First-principles data

r²SCAN+rVV10 with HSE06 band edges gives PtSn(10-10) on top of rhombohedral MoS$_{2}$(0001) (remark: this method failed a lab check: a barrier's change between two metals on one substrate) an electron Schottky barrier of 0.46 eV and a hole Schottky barrier of 0.95 eV.
r²SCAN with HSE06 band edges predicts that TiAl/Ga$_{2}$AsP(001) (remark: this method failed a lab check: a barrier's change between two contacts on one III–V crystal; this method failed a lab check: a barrier's change between two nitrides or other such compounds on Si or Ge) has an electron Schottky barrier of 0.75 eV and a hole Schottky barrier of 1.06 eV.
r²SCAN with HSE06 band edges predicts that Nb$_{3}$Ir/Si(110) (remark: this method failed its lab check) has an electron Schottky barrier of 0.41 eV and a hole Schottky barrier of 0.70 eV.
r²SCAN+rVV10 with HSE06 band edges gives TaN(110)/monolayer WS$_{2}$ (remark: this method failed a lab check: a barrier's change between two contacts, against spectra) an electron Schottky barrier of 0.497 eV and a hole Schottky barrier of 1.569 eV.
r²SCAN with HSE06 band edges predicts that Sc/ZnSe(110) (remark: this method failed a lab check: a barrier's change between two contacts on one III–V crystal; this method failed a lab check: a barrier's change between two nitrides or other such compounds on Si or Ge) has an electron Schottky barrier of 0.358 eV and a hole Schottky barrier of 1.93 eV.
r²SCAN+rVV10 with HSE06 band edges gives LaCuO$_{3}$(01-12) on top of SiO$_{2}$(001) [I-42d] (remark: this method failed a lab check: a barrier's change between two metals on one substrate) an electron Schottky barrier of 3.99 eV and a hole Schottky barrier of 3.84 eV.
r²SCAN+rVV10 with HSE06 band edges gives HfN(100) on top of cubic GeTe(100) (remark: this method failed a lab check: a barrier's change between two metals on one substrate) an electron Schottky barrier of 0.129 eV and a hole Schottky barrier of 0.152 eV.
r²SCAN with HSE06 band edges predicts that ScNi$_{2}$/ZnO(0001) (remark: this method failed its lab check) has an electron Schottky barrier of -0.61 eV and a hole Schottky barrier of 3.11 eV.
r²SCAN with HSE06 band edges predicts that ZrOs/SiGe(110) (remark: this method failed its lab check) has an electron Schottky barrier of 0.35 eV and a hole Schottky barrier of 0.69 eV.
r²SCAN with HSE06 band edges predicts that Hf$_{5}$Si$_{3}$/Si(111), with interfacial Bi (remark: this method failed its lab check) has an electron Schottky barrier of 0.46 eV and a hole Schottky barrier of 0.66 eV.
r2SCAN gives substitutional C on the Ge site at the NiGe(212)/Ge(001) interface (1.55×10¹⁴ per cm²) (remark: another sort of site lies lower; the Fermi level reaches a band edge; a lone dopant may differ; an idealized interface; this method failed its lab check) a Schottky barrier height for electrons, φ$_{Bn}$ of 0.36 eV and a Schottky barrier height for holes of 0.00 eV.
r²SCAN+rVV10 with HSE06 band edges gives IrO$_{2}$(110) on top of AlN(10-10) (remark: this method failed a lab check: a barrier's change between two metals on one substrate) an electron Schottky barrier of 3.69 eV and a hole Schottky barrier of 1.96 eV.
r²SCAN with HSE06 band edges predicts that PdAs2 on Ge(001) (remark: this method failed its lab check) has an electron Schottky barrier of 0.71 eV and a hole Schottky barrier of -0.05 eV.
r²SCAN+rVV10 with HSE06 band edges gives Nb$_{3}$Al$_{2}$C(110) on top of BaSnO$_{3}$(110) (remark: this method failed a lab check: a barrier's change between two metals on one substrate) an electron Schottky barrier of -0.411 eV and a hole Schottky barrier of 3.00 eV.
HSE06 gives CoSi(001)/Si(001) interface with In substituted for Si (1.35×10¹⁴ per cm²) (remark: an idealized interface; the same calculation in r2SCAN failed its lab check) a Schottky barrier height for electrons, φ$_{Bn}$ of 0.96 eV and a Schottky barrier height for holes of 0.19 eV.
r²SCAN+rVV10 with HSE06 band edges predicts that NbB$_{2}$(11-20) on top of monoclinic HfO$_{2}$(10-1) (remark: this method failed a lab check: a barrier's change between two metals on one substrate) has an electron Schottky barrier of 2.18 eV and a hole Schottky barrier of 3.48 eV.
r²SCAN+rVV10 with HSE06 band edges gives Hf$_{3}$Si$_{2}$(100) on top of SiC$_{2}$N$_{4}$(110) (remark: this method failed a lab check: a barrier's change between two metals on one substrate) an electron Schottky barrier of 2.38 eV and a hole Schottky barrier of 3.18 eV.
r²SCAN with hybrid band edges predicts that a film of a-SiO$_{0.44}$N$_{1.04}$ on GaN (remark: a learned potential made the glass; this method failed a lab check: barrier for electrons) has a conduction band offset of SiO0.44N1.04 with respect to GaN of 2.559 eV.
r²SCAN+rVV10 with HSE06 band edges predicts that In(101) on top of KCuO$_{2}$(010) (remark: this method failed a lab check: a barrier's change between two metals on one substrate) has an electron Schottky barrier of 0.690 eV and a hole Schottky barrier of 2.25 eV.
r²SCAN with HSE06 band edges gives V$_{2}$B$_{3}$/ZnO(0001) (remark: this method failed its lab check) an electron Schottky barrier of -0.76 eV and a hole Schottky barrier of 3.26 eV.
r²SCAN+rVV10 with HSE06 band edges gives TaTe$_{4}$(100) on top of PtO$_{2}$(100) (remark: this method failed a lab check: a barrier's change between two metals on one substrate) an electron Schottky barrier of 0.80 eV and a hole Schottky barrier of 1.31 eV.
r²SCAN+rVV10 with HSE06 band edges gives CoPt(100) on top of AlP(110) (remark: this method failed a lab check: a barrier's change between two metals on one substrate) an electron Schottky barrier of 1.01 eV and a hole Schottky barrier of 1.25 eV.